formula, symmetry, functional, result
CrNi₅, #189, r²SCAN, electric field gradient (EFG) V_zz at chromium nuclei -2.52 ×10²¹ V/m²; Cr-site field-gradient asymmetry parameter 0.00; Cr NQCC (absolute value) 9.15 MHz; maximum chromium nuclear quadrupole resonance (NQR) frequency 4.58 MHz
K₆MgBr₈, #225, r2SCAN+rVV10, electric field gradient (EFG) V_zz at potassium nuclei 1.17 ×10²¹ V/m²; K-site field-gradient asymmetry parameter 0.61; K NQCC (absolute value) 1.71 MHz; maximum potassium nuclear quadrupole resonance (NQR) frequency 0.906 MHz; electric field gradient (EFG) V_zz at magnesium nuclei 0.00 ×10²¹ V/m²
NaTl2SnBr5, Cmc21, r2SCAN+rVV10, electric field gradient (EFG) V_zz at sodium nuclei 0.27 ×10²¹ V/m²; Na-site field-gradient asymmetry parameter 0.69; Na NQCC (absolute value) 0.667 MHz; maximum sodium nuclear quadrupole resonance (NQR) frequency 0.360 MHz; electric field gradient (EFG) V_zz at tin nuclei 5.29 ×10²¹ V/m²; Sn-site field-gradient asymmetry parameter 0.98
Mg₂Ir₂AgZn₅, #127, r²SCAN, electric field gradient (EFG) V_zz at magnesium nuclei -4.15 ×10²¹ V/m²; Mg-site field-gradient asymmetry parameter 0.67; Mg NQCC (absolute value) 20.0 MHz; maximum magnesium nuclear quadrupole resonance (NQR) frequency 5.58 MHz; Ag-site field-gradient asymmetry parameter 0.00
TlAgCdCl₆, #163, r2SCAN+rVV10, electric field gradient (EFG) V_zz at chlorine nuclei -13.0 ×10²¹ V/m²; Cl-site field-gradient asymmetry parameter 0.72; Cl NQCC (absolute value) 25.8 MHz; maximum chlorine nuclear quadrupole resonance (NQR) frequency 14.0 MHz
Y₂Au₆In, #12, r²SCAN, electric field gradient (EFG) V_zz at yttrium nuclei -2.75 ×10²¹ V/m²; Y-site field-gradient asymmetry parameter 0.23; electric field gradient (EFG) V_zz at indium nuclei -2.55 ×10²¹ V/m²; In-site field-gradient asymmetry parameter 0.82; In NQCC (absolute value) 47.6 MHz; maximum indium nuclear quadrupole resonance (NQR) frequency 7.49 MHz
TaNiPd, #63, r²SCAN, electric field gradient (EFG) V_zz at tantalum nuclei 7.10 ×10²¹ V/m²; Ta-site field-gradient asymmetry parameter 0.31; Ta NQCC (absolute value) 544 MHz; maximum tantalum nuclear quadrupole resonance (NQR) frequency 115 MHz; electric field gradient (EFG) V_zz at nickel nuclei -1.93 ×10²¹ V/m²; Ni-site field-gradient asymmetry parameter 0.28
Ta2Ru3, I4/mmm, r²SCAN, electric field gradient (EFG) V_zz at tantalum nuclei 7.75 ×10²¹ V/m²; Ta-site field-gradient asymmetry parameter 0.00; Ta NQCC (absolute value) 594 MHz; maximum tantalum nuclear quadrupole resonance (NQR) frequency 127 MHz
akatoreite (Mn₉Al₂Si₈O₂₄(OH)₈), -, r2SCAN+U, electric field gradient (EFG) V_zz at aluminum nuclei 1.15 ×10²¹ V/m²; Al-site field-gradient asymmetry parameter 0.75; Al NQCC (absolute value) 4.08 MHz; maximum aluminum nuclear quadrupole resonance (NQR) frequency 1.13 MHz
LiAcOBr2, P4/nmm, r²SCAN, electric field gradient (EFG) V_zz at lithium nuclei -0.085 ×10²¹ V/m²; Li-site field-gradient asymmetry parameter 0.00; Li NQCC (absolute value) 0.082 MHz; maximum lithium nuclear quadrupole resonance (NQR) frequency 0.041 MHz; electric field gradient (EFG) V_zz at actinium nuclei 21.9 ×10²¹ V/m²; Ac-site field-gradient asymmetry parameter 0.00
MgTiPd2Al2, P-3m1, r²SCAN, electric field gradient (EFG) V_zz at aluminum nuclei 3.78 ×10²¹ V/m²; Al-site field-gradient asymmetry parameter 0.01; Al NQCC (absolute value) 13.4 MHz; maximum aluminum nuclear quadrupole resonance (NQR) frequency 4.01 MHz
NpIr5P2, Immm, r²SCAN, electric field gradient (EFG) V_zz at phosphorus nuclei 6.36 ×10²¹ V/m²; P-site field-gradient asymmetry parameter 0.19
ordered K₂Se₀.₈S₀.₂, #87, r2SCAN+rVV10, electric field gradient (EFG) V_zz at selenium nuclei 0.28 ×10²¹ V/m²; Se-site field-gradient asymmetry parameter 0.96; electric field gradient (EFG) V_zz at sulfur nuclei 0.009 ×10²¹ V/m²; S-site field-gradient asymmetry parameter 0.00; S NQCC (absolute value) 0.015 MHz; maximum sulfur nuclear quadrupole resonance (NQR) frequency 0.008 MHz
Cs₂Rb₂ZnBi₂, #166, r2SCAN+rVV10, electric field gradient (EFG) V_zz at cesium nuclei 0.75 ×10²¹ V/m²; Cs-site field-gradient asymmetry parameter 0.00; Cs NQCC (absolute value) 0.062 MHz; maximum cesium nuclear quadrupole resonance (NQR) frequency 0.013 MHz; electric field gradient (EFG) V_zz at rubidium nuclei 4.78 ×10²¹ V/m²; Rb-site field-gradient asymmetry parameter 0.00
LaCuSi, #71, r²SCAN, electric field gradient (EFG) V_zz at lanthanum nuclei 6.35 ×10²¹ V/m²; La-site field-gradient asymmetry parameter 0.26; La NQCC (absolute value) 31.6 MHz; maximum lanthanum nuclear quadrupole resonance (NQR) frequency 6.72 MHz; electric field gradient (EFG) V_zz at copper nuclei 9.23 ×10²¹ V/m²; Cu-site field-gradient asymmetry parameter 0.09
VFe2Pt6, Fmmm, r²SCAN, electric field gradient (EFG) V_zz at vanadium nuclei -1.58 ×10²¹ V/m²; V-site field-gradient asymmetry parameter 0.07; V NQCC (absolute value) 1.99 MHz; maximum vanadium nuclear quadrupole resonance (NQR) frequency 0.426 MHz; electric field gradient (EFG) V_zz at iron nuclei 0.71 ×10²¹ V/m²; Fe-site field-gradient asymmetry parameter 0.40
TiPdPt₂, #123, r²SCAN, electric field gradient (EFG) V_zz at titanium nuclei -0.90 ×10²¹ V/m²; Ti-site field-gradient asymmetry parameter 0.00; Ti NQCC (absolute value) 5.38 MHz; maximum titanium nuclear quadrupole resonance (NQR) frequency 1.15 MHz; electric field gradient (EFG) V_zz at palladium nuclei -6.12 ×10²¹ V/m²; Pd-site field-gradient asymmetry parameter 0.00
ScNiP, Pnma, r²SCAN, electric field gradient (EFG) V_zz at scandium nuclei -1.15 ×10²¹ V/m²; Sc-site field-gradient asymmetry parameter 0.72; Sc NQCC (absolute value) 6.14 MHz; maximum scandium nuclear quadrupole resonance (NQR) frequency 1.24 MHz; electric field gradient (EFG) V_zz at nickel nuclei 1.47 ×10²¹ V/m²; Ni-site field-gradient asymmetry parameter 0.38
K₃Tm₃ZrS₈, #166, r2SCAN+rVV10, electric field gradient (EFG) V_zz at potassium nuclei -2.17 ×10²¹ V/m²; K-site field-gradient asymmetry parameter 0.34; K NQCC (absolute value) 3.16 MHz; maximum potassium nuclear quadrupole resonance (NQR) frequency 1.61 MHz; electric field gradient (EFG) V_zz at zirconium nuclei 1.18 ×10²¹ V/m²; Zr-site field-gradient asymmetry parameter 0.00
Fr6SnBr8, R-3, r2SCAN+rVV10, electric field gradient (EFG) V_zz at francium nuclei 7.45 ×10²¹ V/m²; Fr-site field-gradient asymmetry parameter 0.44; electric field gradient (EFG) V_zz at tin nuclei 0.98 ×10²¹ V/m²; Sn-site field-gradient asymmetry parameter 0.00
Li₂SbAsS₄, #74, r²SCAN, electric field gradient (EFG) V_zz at antimony nuclei -1.80 ×10²¹ V/m²; Sb-site field-gradient asymmetry parameter 0.26; Sb NQCC (absolute value) 23.6 MHz; maximum antimony nuclear quadrupole resonance (NQR) frequency 7.00 MHz; electric field gradient (EFG) V_zz at arsenic nuclei -1.28 ×10²¹ V/m²; As-site field-gradient asymmetry parameter 0.58
In₂CrSbO₈, #65, r2SCAN+U, electric field gradient (EFG) V_zz at indium nuclei 1.30 ×10²¹ V/m²; In-site field-gradient asymmetry parameter 0.23; In NQCC (absolute value) 24.3 MHz; maximum indium nuclear quadrupole resonance (NQR) frequency 4.03 MHz; electric field gradient (EFG) V_zz at chromium nuclei 1.48 ×10²¹ V/m²; Cr-site field-gradient asymmetry parameter 0.12
Tl₂Ba₂CaCu₂O₈, #139, r2SCAN+U, electric field gradient (EFG) V_zz at thallium nuclei -26.5 ×10²¹ V/m²; Tl-site field-gradient asymmetry parameter 0.00; electric field gradient (EFG) V_zz at barium nuclei 7.35 ×10²¹ V/m²; Ba-site field-gradient asymmetry parameter 0.00; Ba NQCC (absolute value) 42.0 MHz; maximum barium nuclear quadrupole resonance (NQR) frequency 21.0 MHz
C18H22I2N2O7, C2, r2SCAN+rVV10, electric field gradient (EFG) V_zz at nitrogen nuclei 2.20 ×10²¹ V/m²; N-site field-gradient asymmetry parameter 0.84; N NQCC (absolute value) 1.09 MHz; maximum nitrogen nuclear quadrupole resonance (NQR) frequency 1.04 MHz; electric field gradient (EFG) V_zz at iodine nuclei 110 ×10²¹ V/m²; I-site field-gradient asymmetry parameter 0.09